Computed values

According to r2SCAN, Zr3Ir2PtZn3 (P-62m) has an average volume per atom of 17.1 Å3/atom.
At the r2SCAN level, CaMgAuGa (C2/m) shows a C_abs/V of a small sphere in water (400–700 nm) of 20 μm²/μm³ and a C_abs/V of a small sphere in water (700–1350 nm) of 4.7 μm²/μm³.
At the r2SCAN level, YNi4B (P6/mmm) (at 5 GPa) shows an a of 4.902 Å, a c-axis length of 6.827 Å, a density of 7.819 g/cm^3, a mean nearest-neighbour (NN) spacing of 2.219 Å, a shortest B–X distance (X in the first shell) of 2.012 Å and a longest B–neighbour distance in the first coordination sphere of 2.012 Å.
At the HSE06 level, TlZnPO4 (P21) shows a theoretical smallest direct gap of 5.21 eV, a theoretical band gap including spin-orbit coupling of 4.86 eV and a theoretical direct band gap with SOC of 5.00 eV.
At the r2SCAN level, Pd3Ag4Bi (I4/mmm) shows a V_zz(Ag) of 1.44 ×10²¹ V/m², an Ag quadrupolar asymmetry parameter η_Q of 0.42, a V_zz(Bi) of 24.0 ×10²¹ V/m², a Bi quadrupolar asymmetry parameter η_Q of 0.00, a magnitude of e²qQ/h at the Bi site of 244 MHz and a max. NQR freq. (Bi) of 40.7 MHz.
At the LDA level, TiMo2 (Cmcm) shows a near-Fermi-level density of states (DOS, window half-width ≈ 0.2 eV) of 0.847 states/eV per atom.
According to r²SCAN+rVV10 shifted to the HSE06 gap, C7H14ClN10O6Pr (P-1) has a refractive index at 589 nm for light polarized at 33° to a of 1.60, a RI at 589 nm (vibration direction 44° from b) of 1.75 and a refractive index at 589 nm at 42° to the c axis of 1.81.
According to r2SCAN, half-Heusler TiCoSb has a net spin moment of 0.00 μB/atom.
According to r2SCAN, ScTaB4 (P6/mmm) (spin-paired calculation) has an average volume per atom of 9.4 Å3/atom.
At the r²SCAN+rVV10 level, MgAl2TeSe3 (Pnma) shows a rigidity modulus of 27 GPa and an E of 71 GPa.
According to r2SCAN, Ir2InB (Imm2) has a formation energy per atom of -0.21 eV atom⁻¹.
According to r2SCAN, the Mössbauer signal from 155Gd nuclei in GdAl3C3 (P63/mmc) has a Gd isomer shift relative to the SmPd3 source of 0.36 mm/s, an eQV_zz(Gd) of -2.98 mm/s, a V_zz(Gd) of -6.78 ×10²¹ V/m² and a Gd quadrupolar asymmetry parameter η_Q of 0.00.